When conduction electrons in BiMgO3 (Pnma) is calculated with HSE06 with spin–orbit coupling, the thermopower S with 1e+18 carriers/cm³ at room temperature is 7 uV/K, the thermopower S with 1e+19 carriers/cm³ at room temperature is 6 uV/K, the thermopower S with 1e+20 carriers/cm³ at room temperature is -7 uV/K and the thermopower S with 1e+21 carriers/cm³ at room temperature is -38 uV/K.

When conduction electrons in ordered Hg0.25Cd0.75Te (P-4m2) is calculated with HSE06 with spin–orbit coupling, the thermopower S with 1e+18 carriers/cm³ at room temperature is -172 uV/K and the thermopower S with 1e+19 carriers/cm³ at room temperature is -54 uV/K.

We ran r2SCAN with spin–orbit coupling on valence-band holes in pyrite-type iron diselenide (remark: The undoped crystal's own electrons and holes change the coefficient by 10 μV/K or more up to 10¹⁸ per cm³ at 300 K, up to 10²⁰ at 600 K and up to 10²¹ at 900 K, and the second set's often at heavier doping and lower temperature too. Those values, of which some even have their sign reversed, hang on the gap, and on giving electrons and holes the same relaxation time. r2SCAN usually makes a gap too narrow. HSE06 gives these bands a gap of 1.55 eV; The holes are so heavy that they may hop rather than move in bands, which the calculation assumes) and found that its thermopower S with 1e+18 carriers/cm³ at room temperature is 842 uV/K, its thermopower S with 1e+19 carriers/cm³ at room temperature is 658 uV/K, its thermopower S with 1e+20 carriers/cm³ at room temperature is 461 uV/K and its thermopower S with 1e+21 carriers/cm³ at room temperature is 269 uV/K.

We ran r2SCAN with spin–orbit coupling on conduction electrons in Cu3SbS4 (Pmn2_1) (remark: The undoped crystal's own electrons and holes change the coefficient by 10 μV/K or more up to 10¹⁹ per cm³ at 300 K, up to 10²⁰ at 600 K and up to 10²¹ at 900 K, and the second set's often at heavier doping and lower temperature too. Those values hang on the gap, and on giving electrons and holes the same relaxation time. r2SCAN usually makes a gap too narrow. HSE06 gives these bands a gap of 0.49 eV) and found that its thermopower S with 1e+18 carriers/cm³ at room temperature is -96 uV/K, its thermopower S with 1e+19 carriers/cm³ at room temperature is -134 uV/K, its thermopower S with 1e+20 carriers/cm³ at room temperature is -140 uV/K and its thermopower S with 1e+21 carriers/cm³ at room temperature is -58 uV/K.

We ran r2SCAN with spin–orbit coupling on conduction electrons in TiSnGeO6 (P-31c) and found that its thermopower S with 1e+18 carriers/cm³ at room temperature is -556 uV/K, its thermopower S with 1e+19 carriers/cm³ at room temperature is -359 uV/K, its thermopower S with 1e+20 carriers/cm³ at room temperature is -174 uV/K and its thermopower S with 1e+21 carriers/cm³ at room temperature is -54 uV/K.

When electrons in MgHg4Se5 (I-4m2) is calculated with r2SCAN with spin–orbit coupling (remark: The undoped crystal's own electrons and holes change the coefficient by 10 μV/K or more up to 10¹⁸ per cm³ at 300 K, up to 10¹⁸ at 600 K and up to 10¹⁹ at 900 K, and the second set's often at heavier doping and lower temperature too. Those values hang on the gap, and on giving electrons and holes the same relaxation time. r2SCAN can close a real gap. HSE06 gives these bands a gap of 0.32 eV), the thermopower S with 1e+18 carriers/cm³ at room temperature is -80 uV/K and the thermopower S with 1e+19 carriers/cm³ at room temperature is -44 uV/K.

We ran r2SCAN with spin–orbit coupling on holes in Rb2PO3F (Pnma) (remark: The holes are so heavy that they may hop rather than move in bands, which the calculation assumes) and found that its thermopower S with 1e+18 carriers/cm³ at room temperature is 718 uV/K, its thermopower S with 1e+19 carriers/cm³ at room temperature is 520 uV/K, its thermopower S with 1e+20 carriers/cm³ at room temperature is 322 uV/K and its thermopower S with 1e+21 carriers/cm³ at room temperature is 131 uV/K.

When electrons in Au3SnP7 (P21/m) is calculated with r2SCAN with spin–orbit coupling (remark: The undoped crystal's own electrons and holes change the coefficient by 10 μV/K or more up to 10¹⁸ per cm³ at 300 K, up to 10¹⁹ at 600 K and up to 10²⁰ at 900 K, and the second set's often at heavier doping and lower temperature too. Those values hang on the gap, and on giving electrons and holes the same relaxation time. r2SCAN usually makes a gap too narrow. HSE06 gives these bands a gap of 0.47 eV), the thermopower S with 1e+18 carriers/cm³ at room temperature is -168 uV/K, the thermopower S with 1e+19 carriers/cm³ at room temperature is -214 uV/K, the thermopower S with 1e+20 carriers/cm³ at room temperature is -66 uV/K and the thermopower S with 1e+21 carriers/cm³ at room temperature is -35 uV/K.

When holes in PtSnTe (Pca21) is calculated with r2SCAN with spin–orbit coupling (remark: The undoped crystal's own electrons and holes change the coefficient by 10 μV/K or more up to 10¹⁹ per cm³ at 300 K, up to 10²⁰ at 600 K and up to 10²⁰ at 900 K, and the second set's often at heavier doping and lower temperature too. Those values hang on the gap, and on giving electrons and holes the same relaxation time. r2SCAN usually makes a gap too narrow. HSE06 gives these bands a gap of 0.17 eV), the thermopower S with 1e+18 carriers/cm³ at room temperature is 126 uV/K, the thermopower S with 1e+19 carriers/cm³ at room temperature is 220 uV/K, the thermopower S with 1e+20 carriers/cm³ at room temperature is 149 uV/K and the thermopower S with 1e+21 carriers/cm³ at room temperature is 60 uV/K.

We ran r2SCAN with spin–orbit coupling on electrons in MgZn3O4 (Pmn21) and found that its thermopower S with 1e+18 carriers/cm³ at room temperature is -322 uV/K, its thermopower S with 1e+19 carriers/cm³ at room temperature is -143 uV/K and its thermopower S with 1e+20 carriers/cm³ at room temperature is -39 uV/K.

We ran HSE06 with spin–orbit coupling on holes in Mg3V2O8 (R-3m) and found that its thermopower S with 1e+18 carriers/cm³ at room temperature is 764 uV/K, its thermopower S with 1e+19 carriers/cm³ at room temperature is 565 uV/K, its thermopower S with 1e+20 carriers/cm³ at room temperature is 367 uV/K and its thermopower S with 1e+21 carriers/cm³ at room temperature is 172 uV/K.

When valence-band holes in Ag2Hf(PO4)2 (P-3) is calculated with HSE06 with spin–orbit coupling (remark: The holes are so heavy that they may hop rather than move in bands, which the calculation assumes), the thermopower S with 1e+18 carriers/cm³ at room temperature is 787 uV/K, the thermopower S with 1e+19 carriers/cm³ at room temperature is 588 uV/K, the thermopower S with 1e+20 carriers/cm³ at room temperature is 390 uV/K and the thermopower S with 1e+21 carriers/cm³ at room temperature is 192 uV/K.

When conduction electrons in AgC5O3NH4S (C2) is calculated with HSE06 with spin–orbit coupling, the thermopower S with 1e+18 carriers/cm³ at room temperature is -722 uV/K, the thermopower S with 1e+19 carriers/cm³ at room temperature is -524 uV/K, the thermopower S with 1e+20 carriers/cm³ at room temperature is -325 uV/K and the thermopower S with 1e+21 carriers/cm³ at room temperature is -128 uV/K.

We ran r2SCAN with spin–orbit coupling on conduction electrons in TlHgCl3 (Pnma) and found that its thermopower S with 1e+18 carriers/cm³ at room temperature is -554 uV/K, its thermopower S with 1e+19 carriers/cm³ at room temperature is -356 uV/K and its thermopower S with 1e+20 carriers/cm³ at room temperature is -169 uV/K.

When valence-band holes in Bi2Si3O9 (P6_3/m) is calculated with HSE06 with spin–orbit coupling, the thermopower S with 1e+18 carriers/cm³ at room temperature is 577 uV/K, the thermopower S with 1e+19 carriers/cm³ at room temperature is 380 uV/K, the thermopower S with 1e+20 carriers/cm³ at room temperature is 192 uV/K and the thermopower S with 1e+21 carriers/cm³ at room temperature is 65 uV/K.

When electrons in BaZnOTe (P63mc) is calculated with HSE06 with spin–orbit coupling, the thermopower S with 1e+18 carriers/cm³ at room temperature is -316 uV/K, the thermopower S with 1e+19 carriers/cm³ at room temperature is -143 uV/K, the thermopower S with 1e+20 carriers/cm³ at room temperature is -99 uV/K and the thermopower S with 1e+21 carriers/cm³ at room temperature is -34 uV/K.